With r²SCAN, we obtain for LiEuP4O12 (C2/c) a u_rms(P) along a at 298 K of 0.081 Å, an rms vibrational amplitude of P in the b direction at 298 K of 0.082 Å, an rms thermal displacement of P atoms parallel to c at 298 K of 0.086 Å, a u_rms(O) along a at 298 K of 0.111 Å, an rms vibrational amplitude of O in the b direction at 298 K of 0.106 Å and an rms thermal displacement of O atoms parallel to c at 298 K of 0.109 Å.

With r²SCAN, we obtain for Ho(SeO₃)Cl (Pnma) a u_rms(Cl) along a at 298 K of 0.127 Å, an rms vibrational amplitude of Cl in the b direction at 298 K of 0.183 Å, an rms thermal displacement of Cl atoms parallel to c at 298 K of 0.118 Å, a u_rms(O) along a at 298 K of 0.135 Å, an rms vibrational amplitude of O in the b direction at 298 K of 0.110 Å and an rms thermal displacement of O atoms parallel to c at 298 K of 0.124 Å.

With r2SCAN+rVV10, we obtain for FrLiPo (P4/nmm) an rms thermal displacement of Fr atoms parallel to c at 298 K of 0.160 Å, an rms thermal displacement of Fr atoms normal to the c axis at 298 K of 0.160 Å, an rms thermal displacement of Li atoms parallel to c at 298 K of 0.168 Å, an rms thermal displacement of Li atoms normal to the c axis at 298 K of 0.174 Å, an rms thermal displacement of Po atoms parallel to c at 298 K of 0.148 Å and an rms thermal displacement of Po atoms normal to the c axis at 298 K of 0.134 Å.

With r2SCAN+rVV10, we obtain for neptunium triiodide (NpI₃) (Cmcm) a u_rms(Np) along a at 298 K of 0.098 Å, an rms vibrational amplitude of Np in the b direction at 298 K of 0.131 Å, an rms thermal displacement of Np atoms parallel to c at 298 K of 0.116 Å, a u_rms(I) along a at 298 K of 0.119 Å, an rms vibrational amplitude of I in the b direction at 298 K of 0.129 Å and an rms thermal displacement of I atoms parallel to c at 298 K of 0.124 Å.

Calculations on 1111-type CaFeAsF with r²SCAN yield an rms thermal displacement of F atoms parallel to c at 298 K of 0.105 Å and an rms thermal displacement of F atoms normal to the c axis at 298 K of 0.093 Å.

With r2SCAN+U, we obtain for Sr₄Fe₄O₁₁ (Cmmm) a u_rms(Sr) along a at 298 K of 0.087 Å, an rms vibrational amplitude of Sr in the b direction at 298 K of 0.076 Å, an rms thermal displacement of Sr atoms parallel to c at 298 K of 0.079 Å, a u_rms(Fe) along a at 298 K of 0.058 Å, an rms vibrational amplitude of Fe in the b direction at 298 K of 0.061 Å and an rms thermal displacement of Fe atoms parallel to c at 298 K of 0.061 Å.

With r²SCAN, we obtain for TlSmW₂O₈ (C2/c) a u_rms(Tl) along a at 298 K of 0.133 Å, an rms vibrational amplitude of Tl in the b direction at 298 K of 0.128 Å, an rms thermal displacement of Tl atoms parallel to c at 298 K of 0.127 Å, a u_rms(Sm) along a at 298 K of 0.076 Å, an rms vibrational amplitude of Sm in the b direction at 298 K of 0.064 Å and an rms thermal displacement of Sm atoms parallel to c at 298 K of 0.070 Å.

Calculations on Na₃La₉O₃(BO₃)₈ (P6̄2m) with r²SCAN yield an rms thermal displacement of O atoms parallel to c at 298 K of 0.107 Å and an rms thermal displacement of O atoms normal to the c axis at 298 K of 0.086 Å.

With r²SCAN, we obtain for PbIn₂S₄ (Pnma) a u_rms(S) along a at 298 K of 0.103 Å, an rms vibrational amplitude of S in the b direction at 298 K of 0.096 Å and an rms thermal displacement of S atoms parallel to c at 298 K of 0.099 Å.

Calculations on In₃AlN₄ (Cm) with r²SCAN yield a u_rms(N) along a at 298 K of 0.072 Å, an rms vibrational amplitude of N in the b direction at 298 K of 0.073 Å and an rms thermal displacement of N atoms parallel to c at 298 K of 0.072 Å.

Calculations on C36 HfZn₂ with r²SCAN yield an rms thermal displacement of Hf atoms parallel to c at 298 K of 0.067 Å, an rms thermal displacement of Hf atoms normal to the c axis at 298 K of 0.068 Å, an rms thermal displacement of Zn atoms parallel to c at 298 K of 0.080 Å and an rms thermal displacement of Zn atoms normal to the c axis at 298 K of 0.080 Å.

Calculations on LaAsO3 (P21/c) with r²SCAN yield a u_rms(La) along a at 298 K of 0.085 Å, an rms vibrational amplitude of La in the b direction at 298 K of 0.069 Å, an rms thermal displacement of La atoms parallel to c at 298 K of 0.078 Å, a u_rms(As) along a at 298 K of 0.078 Å, an rms vibrational amplitude of As in the b direction at 298 K of 0.072 Å and an rms thermal displacement of As atoms parallel to c at 298 K of 0.076 Å.

Calculations on La₂MnGaO₆ (P2₁/c) with r2SCAN+U yield a u_rms(La) along a at 298 K of 0.069 Å, an rms vibrational amplitude of La in the b direction at 298 K of 0.073 Å, an rms thermal displacement of La atoms parallel to c at 298 K of 0.071 Å, a u_rms(Mn) along a at 298 K of 0.057 Å, an rms vibrational amplitude of Mn in the b direction at 298 K of 0.055 Å and an rms thermal displacement of Mn atoms parallel to c at 298 K of 0.062 Å.

Calculations on Cu₂BeGeSe₄ (I4̄2m) with r²SCAN yield an rms thermal displacement of Se atoms parallel to c at 298 K of 0.089 Å and an rms thermal displacement of Se atoms normal to the c axis at 298 K of 0.091 Å.

Calculations on CoInGaO₄ (Imma) with r2SCAN+U yield a u_rms(Co) along a at 298 K of 0.071 Å, an rms vibrational amplitude of Co in the b direction at 298 K of 0.073 Å, an rms thermal displacement of Co atoms parallel to c at 298 K of 0.068 Å, a u_rms(In) along a at 298 K of 0.068 Å, an rms vibrational amplitude of In in the b direction at 298 K of 0.058 Å and an rms thermal displacement of In atoms parallel to c at 298 K of 0.065 Å.

Calculations on Ga₂Hf₅N₃ (R3̄m) with r²SCAN yield an rms thermal displacement of Ga atoms parallel to c at 298 K of 0.058 Å, an rms thermal displacement of Ga atoms normal to the c axis at 298 K of 0.105 Å, an rms thermal displacement of Hf atoms parallel to c at 298 K of 0.057 Å, an rms thermal displacement of Hf atoms normal to the c axis at 298 K of 0.053 Å, an rms thermal displacement of N atoms parallel to c at 298 K of 0.065 Å and an rms thermal displacement of N atoms normal to the c axis at 298 K of 0.061 Å.

Calculations on In₂WO₆ (P4₂/mnm) with r²SCAN yield an rms thermal displacement of In atoms parallel to c at 298 K of 0.058 Å, an rms thermal displacement of In atoms normal to the c axis at 298 K of 0.073 Å, an rms thermal displacement of W atoms parallel to c at 298 K of 0.053 Å, an rms thermal displacement of W atoms normal to the c axis at 298 K of 0.060 Å, an rms thermal displacement of O atoms parallel to c at 298 K of 0.073 Å and an rms thermal displacement of O atoms normal to the c axis at 298 K of 0.083 Å.

Calculations on CdZnSe₂ (P3m1) with r2SCAN+rVV10 yield an rms thermal displacement of Cd atoms parallel to c at 298 K of 0.132 Å, an rms thermal displacement of Cd atoms normal to the c axis at 298 K of 0.147 Å, an rms thermal displacement of Zn atoms parallel to c at 298 K of 0.123 Å, an rms thermal displacement of Zn atoms normal to the c axis at 298 K of 0.125 Å, an rms thermal displacement of Se atoms parallel to c at 298 K of 0.110 Å and an rms thermal displacement of Se atoms normal to the c axis at 298 K of 0.119 Å.

Calculations on Ba₃LaBiS₆ (R3̄c) with r2SCAN+rVV10 yield an rms thermal displacement of Ba atoms parallel to c at 298 K of 0.107 Å, an rms thermal displacement of Ba atoms normal to the c axis at 298 K of 0.102 Å, an rms thermal displacement of La atoms parallel to c at 298 K of 0.084 Å, an rms thermal displacement of La atoms normal to the c axis at 298 K of 0.098 Å, an rms thermal displacement of Bi atoms parallel to c at 298 K of 0.085 Å and an rms thermal displacement of Bi atoms normal to the c axis at 298 K of 0.093 Å.

With r²SCAN, we obtain for KNaEuNbO5 (P4/nmm) an rms thermal displacement of Nb atoms parallel to c at 298 K of 0.068 Å, an rms thermal displacement of Nb atoms normal to the c axis at 298 K of 0.072 Å, an rms thermal displacement of O atoms parallel to c at 298 K of 0.114 Å and an rms thermal displacement of O atoms normal to the c axis at 298 K of 0.093 Å.

With r²SCAN, we obtain for BaSrAg2Se2F2 (P4mm) an rms thermal displacement of Se atoms parallel to c at 298 K of 0.109 Å, an rms thermal displacement of Se atoms normal to the c axis at 298 K of 0.102 Å, an rms thermal displacement of F atoms parallel to c at 298 K of 0.115 Å and an rms thermal displacement of F atoms normal to the c axis at 298 K of 0.107 Å.

With r²SCAN, we obtain for CaHf4(PO4)6 (R-3) an rms thermal displacement of Ca atoms parallel to c at 298 K of 0.073 Å, an rms thermal displacement of Ca atoms normal to the c axis at 298 K of 0.138 Å, an rms thermal displacement of Hf atoms parallel to c at 298 K of 0.063 Å, an rms thermal displacement of Hf atoms normal to the c axis at 298 K of 0.068 Å, an rms thermal displacement of P atoms parallel to c at 298 K of 0.078 Å and an rms thermal displacement of P atoms normal to the c axis at 298 K of 0.070 Å.

With r²SCAN, we obtain for Ba3ZnSb2O9 (P-3m1) an rms thermal displacement of O atoms parallel to c at 298 K of 0.088 Å and an rms thermal displacement of O atoms normal to the c axis at 298 K of 0.088 Å.

With r2SCAN+U, we obtain for CaMg14NiO16 (Pmmm) a u_rms(Ca) along a at 298 K of 0.051 Å, an rms vibrational amplitude of Ca in the b direction at 298 K of 0.059 Å, an rms thermal displacement of Ca atoms parallel to c at 298 K of 0.058 Å, a u_rms(Mg) along a at 298 K of 0.067 Å, an rms vibrational amplitude of Mg in the b direction at 298 K of 0.065 Å and an rms thermal displacement of Mg atoms parallel to c at 298 K of 0.064 Å.